Ti<sub>3</sub>Nb<sub>2</sub>Sb (No. 165) | PET-OMat, harmonic, on a structure that the potential relaxed and DFT didn't | ratio of the lowest phonon gap's upper edge to its lower (1 if there is no gap) by a learned potential 1 | zero-point energy by a learned potential 29.2 meV per atom | vibrational entropy at 298 K by a learned potential 205.2 J/(mol K)
CaCr2O4 (P21/m) | a learned potential, harmonic, on a structure that the potential relaxed and DFT didn't | ratio of the lowest phonon gap's upper edge to its lower (1 if there is no gap) by a learned potential 1.07 | zero-point energy by a learned potential 73.7 meV per atom | vibrational entropy at 298 K by a learned potential 105.7 J/(mol K); vs observed: CaCr2O4 (orthorhombic): standard entropy 121 J/(mol K)
Ca4Al6O13 (I-43m) | a learned potential, harmonic, on a structure that the potential relaxed and DFT didn't | ratio of the lowest phonon gap's upper edge to its lower (1 if there is no gap) by a learned potential 1.06 | zero-point energy by a learned potential 81.3 meV per atom | vibrational entropy at 298 K by a learned potential 382 J/(mol K)
Lu2MoO5 (C2/m) | PET-MAD, harmonic, on a structure that the potential relaxed and DFT didn't | ratio of the lowest phonon gap's upper edge to its lower (1 if there is no gap) by a learned potential 1.06 | zero-point energy by a learned potential 60.1 meV per atom | vibrational entropy at 298 K by a learned potential 168.0 J/(mol K)
BaSrGa<sub>2</sub>Se<sub>5</sub> (No. 61) | PET-MAD, harmonic, on a structure that the potential relaxed and DFT didn't | ratio of the lowest phonon gap's upper edge to its lower (1 if there is no gap) by a learned potential 1.1 | zero-point energy by a learned potential 24.9 meV per atom | vibrational entropy at 298 K by a learned potential 359.1 J/(mol K)
Li6TiSi (P4/nmm) | PET-MAD, harmonic, on a structure that the potential relaxed and DFT didn't | ratio of the lowest phonon gap's upper edge to its lower (1 if there is no gap) by a learned potential 1 | zero-point energy by a learned potential 46.1 meV per atom | vibrational entropy at 298 K by a learned potential 196.0 J/(mol K)
BaLaSbO<sub>5</sub> (No. 14) | PET-OMat, harmonic, on a structure that the potential relaxed and DFT didn't | ratio of the lowest phonon gap's upper edge to its lower (1 if there is no gap) by a learned potential 1.08 | zero-point energy by a learned potential 54.0 meV per atom | vibrational entropy at 298 K by a learned potential 200.8 J/(mol K)
BiSc2F3 (P4mm) | PET-MAD, harmonic, on a structure that the potential relaxed and DFT didn't | ratio of the lowest phonon gap's upper edge to its lower (1 if there is no gap) by a learned potential 1.02 | zero-point energy by a learned potential 40.8 meV per atom | vibrational entropy at 298 K by a learned potential 184.2 J/(mol K)
Zn3NiTe5 (P3) | PET-OMat, harmonic, on a structure that the potential relaxed and DFT didn't | ratio of the lowest phonon gap's upper edge to its lower (1 if there is no gap) by a learned potential 1.04 | zero-point energy by a learned potential 22.0 meV per atom | vibrational entropy at 298 K by a learned potential 385.2 J/(mol K)
Ca<sub>3</sub>NF<sub>3</sub> (No. 221) | a learned potential, harmonic, on a structure that the potential relaxed and DFT didn't | ratio of the lowest phonon gap's upper edge to its lower (1 if there is no gap) by a learned potential 1.03 | zero-point energy by a learned potential 48.3 meV per atom | vibrational entropy at 298 K by a learned potential 164.5 J/(mol K)
LaCo<sub>2</sub>F<sub>7</sub> (No. 4) | PET-OMat, harmonic, on a structure that the potential relaxed and DFT didn't | ratio of the lowest phonon gap's upper edge to its lower (1 if there is no gap) by a learned potential 1 | zero-point energy by a learned potential 44.0 meV per atom | vibrational entropy at 298 K by a learned potential 263 J/(mol K)
ZrNiAg<sub>2</sub> (No. 63) | PET-MAD, harmonic, on a structure that the potential relaxed and DFT didn't | ratio of the lowest phonon gap's upper edge to its lower (1 if there is no gap) by a learned potential 1 | zero-point energy by a learned potential 24.4 meV per atom | vibrational entropy at 298 K by a learned potential 156.8 J/(mol K)